* hexagonal Ga2S3 (P61), Mg on Ga's site, site 6a at 0.01 0.33 0: HSE06 (remark: further charges may be stable) transition level (+1/-1) above E_v 0.67 eV, transition level (+1/-1) below E_c 2.25 eV
* Pd7Se2 (P21/c): PBEsol temperature coefficient of resistance (TCR) at room temperature 0.35 % per K, ρ(77 K) 17 μΩ-cm, lowest 8 nm nanowire resistivity among the three axes at room temperature 110 μΩ-cm, current-weighted electron mean free path at room temperature 3.3 nm, Drude relaxation time at room temperature 10 fs, electronic thermal conductivity from the Wiedemann–Franz law at room temperature 8.8 W m-1 K-1